Simulation summary

crystal, space group, system, theory, ω at 50% κ_ph accumulation [cm⁻¹], ω at 90% κ_ph accumulation [cm⁻¹]
SrTi2O5, "C2, no. 5", at a temperature of 300 K, r²SCAN, 92, 420
half-Heusler yttrium palladium bismuthide, "F-43m, no. 216", at a temperature of 300 K, r²SCAN, 49, 87
Cu2MgSnSe4, P-42m, at 300 K, r²SCAN, 31, 69
orthorhombic YMO, "Pnma, no. 62", at a temperature of 300 K, r2SCAN+U, 80, 356
Rb2Hf3OF12, "R-3m, no. 166", at a temperature of 600 K, r²SCAN, 49, 170
Cd2Sn2AsP3, "C2, no. 5", at a temperature of 600 K, r2SCAN+rVV10, 33, 85
Ca2RhHfO6, "P21/c, no. 14", at a temperature of 300 K, r²SCAN, 64, 172